{"formula": "TlPuO4", "sg": "P21/c", "xc": "r2SCAN", "separation of the two highest valence bands in the VBM spin channel [eV]": 0.06}
{"formula": "WMoSi4C6", "sg": "P3m1, trigonal", "case": "point defect Bi_Si (site 1 of 4), 1 in 16", "xc": "r2SCAN+SOC", "D(E) averaged from about 0.4 eV below to about 0.4 eV above E_F [states/eV per atom]": 0.316}
{"formula": "Pt2Au13", "sg": "P-1", "xc": "r2SCAN", "plasma frequency ω_p [eV]": 6.54, "v_F,rms [×10⁵ m/s]": 10.2, "λ × ρ_0 [×10⁻¹⁶ Ω m²]": 12.3, "minimum plasma energy ħω_p [eV]": 5.78, "largest intraband plasma frequency [eV]": 7.18, "product of resistivity and electron mean free path along the most favourable axis [×10⁻¹⁶ Ω m²]": 10.5}
{"formula": "K4La3UTe8", "sg": "R-3m", "xc": "r2SCAN+rVV10", "effective hole mass parallel to the ab plane [m_e]": 14}
{"formula": "AgIn5S8", "sg": "C2", "xc": "r2SCAN+rVV10", "elastic stiffness constant C44 [GPa]": 22.5, "elastic stiffness constant C55 [GPa]": 7.8, "elastic stiffness constant C66 [GPa]": 24.2, "elastic stiffness constant C15 [GPa]": 0.7, "elastic stiffness constant C25 [GPa]": 0.2, "elastic stiffness constant C35 [GPa]": -0.6}
{"formula": "N-melilite (Y2Si3O3N4)", "xc": "r2SCAN", "effective LO phonon energy ħω_LO [meV]": 67}
{"formula": "CaRh2O6", "sg": "P-31m, trigonal", "xc": "r2SCAN", "Bader partial charge averaged over Ca sites [e]": 1.67, "Bader partial charge averaged over Rh sites [e]": 1.83, "Bader partial charge averaged over O sites [e]": -0.89}
{"formula": "BaInGa", "sg": "P4/nmm, tetragonal", "xc": "r2SCAN", "enthalpy of formation [eV/atom]": -0.54}
{"formula": "film of tetragonal Ca2ZnN2(001) on rhombohedral Sb2Te2Se(0001)", "xc": "r2SCAN+rVV10", "work of separation (WoS) [J/m2]": 0.53, "minimum interfacial distance [Å]": 3.27, "interfacial dipole shift [eV]": -1.99}
{"formula": "Ca2SnTe3", "sg": "C2/m, monoclinic", "case": "point defect Pb_Sn, 1 in 5", "xc": "HISS", "calculated largest gap near E_F [eV]": 1.789, "calculated electronic gap between occupied and empty levels [eV]": 1.789}
{"formula": "amorphous Co55B22Fe18Sc5", "xc": "r2SCAN", "remark": "a learned potential made the glass", "mass per unit volume [g/cc]": 7.57}
{"formula": "Nb3W5", "sg": "Im-3m, cubic", "case": "neutral point defect Vac_W (next to 6 Nb and 2 W), 32-atom cell, Nb-rich", "xc": "r2SCAN+rVV10", "remark": "doubtful: it includes the strain energy of another functional's geometry", "formation energy E_f [eV]": 3.56}
{"formula": "LiCa3Si2N5", "sg": "C2/c, monoclinic", "xc": "r2SCAN", "elastic stiffness constant C44 [GPa]": 44.0, "elastic stiffness constant C55 [GPa]": 61.9, "elastic stiffness constant C66 [GPa]": 89.7, "elastic stiffness constant C15 [GPa]": -17.3, "elastic stiffness constant C25 [GPa]": 13.3, "elastic stiffness constant C35 [GPa]": -18.2}
{"formula": "AlBNP", "sg": "Pmc21", "xc": "TASK", "calculated lowest direct bandgap [eV]": 1.806}
{"formula": "TeSe3O", "sg": "P1, triclinic", "case": "point defect F_O, site 1a at 0.77 0.61 0.89, in the growth that favours it most", "xc": "r2SCAN+rVV10 with HSE06 band edges", "remark": "further charges may be stable", "defect formation energy of the -1 charge state for E_F at the valence band edge [eV]": 1.31}
{"formula": "ScNiB4", "sg": "Pbam, orthorhombic", "xc": "r2SCAN", "bulk modulus K [GPa]": 220}
{"formula": "Sr2GaSi3", "sg": "Fmmm, orthorhombic", "xc": "r2SCAN", "density of states at the Fermi level [per eV per atom]": 0.44}
{"formula": "vertical SnSe2/HfS2 heterostructure of monolayers", "xc": "r2SCAN+rVV10", "E_bind [meV/Å^2]": 13.18, "separation between the two sheets [Å]": 3.422, "dipole-induced potential step at the interface [eV]": -0.047}
{"formula": "Sr2MgSb2", "sg": "Cmc21, orthorhombic", "xc": "r2SCAN+rVV10 and r2SCAN", "elastic stiffness constant C44 [GPa]": 18.2, "elastic stiffness constant C55 [GPa]": 29.7, "elastic stiffness constant C66 [GPa]": 32.0}
{"formula": "ReAl6", "sg": "Cmcm, orthorhombic", "xc": "r2SCAN", "density of states at the Fermi level [per eV per atom]": 0.20}
{"formula": "Ag2Au2Al", "sg": "Cmc21", "xc": "r2SCAN", "C_abs/V of a small sphere in water (400–700 nm) [μm²/μm³]": 22, "C_abs/V of a small sphere in water (700–1350 nm) [μm²/μm³]": 3.0}
{"formula": "LaY2Pd2AgIn3", "sg": "Amm2, orthorhombic", "xc": "r2SCAN", "elastic stiffness constant C11 [GPa]": 98.3, "elastic stiffness constant C12 [GPa]": 74.2, "elastic stiffness constant C13 [GPa]": 69.5, "elastic stiffness constant C22 [GPa]": 124, "elastic stiffness constant C23 [GPa]": 54.4, "elastic stiffness constant C33 [GPa]": 132}
{"formula": "rhombohedral BiAlO3", "sg": "R3c, rhombohedral", "xc": "r2SCAN+rVV10", "enthalpy of formation [eV/atom]": -2.35}
{"formula": "MgGa2V3O8", "sg": "C2/m, monoclinic", "xc": "r2SCAN+U", "Bader partial charge averaged over Mg sites [e]": 1.75, "Bader partial charge averaged over Ga sites [e]": 1.93, "Bader partial charge averaged over V sites [e]": 1.81, "Bader partial charge averaged over O sites [e]": -1.38}